Nb2CoAl4 (Cm) (spins alternating (001) planes) was studied in HSEsol (remark: doubtful: it includes the strain energy of another functional's geometry), where its energy relative to the ferromagnetically initialized state equals -0.53 meV per Co atom.